According to HSE06+D3(BJ), ZrSn$_2$S$_3$Se$_3$ in P3m1, No. 156 has a lowest q = 0 optical phonon frequency ν$_{opt}$ (minus sign if imaginary) of 26.16 cm⁻¹. At the HSE06 level, SnHSe2 in Pm shows a theoretical bandgap energy of 0.4 eV. At the r2SCAN + spin-orbit coupling level, electron transport in C3H8CaNO7P in #4 shows a Seebeck coefficient S at T = 600 K and doping concentration 1e+18 cm⁻³ of -721 uV/K, a Seebeck coefficient S at T = 600 K and doping concentration 1e+19 cm⁻³ of -522 uV/K, a Seebeck coefficient S at T = 600 K and doping concentration 1e+20 cm⁻³ of -325 uV/K and a Seebeck coefficient S at T = 600 K and doping concentration 1e+21 cm⁻³ of -132 uV/K. At the r2SCAN+U level, the (10-14) NiMnCr$_2$O$_6$ surface in R3, No. 146 (remark: may be polar) shows a surface energy σ of 1.5 J/m2. At the r2SCAN with HSE06 band edges level, the Nb$_3$In/4H-SiC(000-1) interface (remark: this method failed its lab check) shows an electron injection barrier of 1.73 eV and a hole injection barrier of 1.41 eV. At the r2SCAN level, Mg$_5$Ag$_2$Ga$_5$ in C2/m, No. 12 shows a plasma energy ħω_p of 6.15 eV, a square root of the mean-square Fermi velocity of 9.57 ×10⁵ m/s, an interconnect figure of merit ρλ of 13.2 ×10⁻¹⁶ Ω m², a minimum unscreened plasma frequency of 5.59 eV, a largest intraband plasma frequency of 6.69 eV and a ρ × λ (best axis) of 11.4 ×10⁻¹⁶ Ω m². According to r2SCAN+rVV10, KLi$_2$I$_3$ in P-4m2, No. 115 has an energy offset between the first and second valence bands of 0.01 eV. At the r2SCAN level, SrMgPdCu in R3m, No. 160 shows a bare intraband plasma frequency ħω_p of 5.07 eV, a lowest of the three principal unscreened plasma energies of 3.81 eV, a lowest volume plasmon energy E$_p$ of 6.72 eV, a localised surface plasmon Q factor (−ε$_1$/ε$_2$) for 633 nm light of 1.4 and a solar absorptivity of the opaque material of 32 %. According to r2SCAN+rVV10, PtTe$_5$ in Cmmm, No. 65 has a N(E$_F$) including spin-orbit coupling of 0.27 per eV per atom. According to r2SCAN, KBe$_2$B$_3$O$_7$ in C2/c, No. 15 (calculated at 300 K) has a cubic force at classical thermal amplitudes (% of harmonic) of 13. According to r2SCAN+rVV10, Li-terminated LiAlO$_2$(101) with a Rh(111) overlayer (remark: this method failed a lab check: a work of adhesion's change between two substrates) has an interfacial work of separation of 0.86 J/m2, an adhesion work (no more than twice the surface energy of the metal) of 0.86 J/m2 and a Young contact angle θ$_Y$ of 133 deg. According to r2SCAN, Co5Pt2 in C2/m has a d ln M/d ln V of 0.47 and a bulk modulus −V(∂P/∂V) of 217 GPa.